Calculated properties

tetragonal ZrAuZn in I4mm by MS-B86bl => cell volume 106.1 Å³, number of formula units Z 2
trigonal CdZnS₂ in P3m1 by PBE+D3(BJ) => cell volume 269.1 Å³, number of formula units Z 3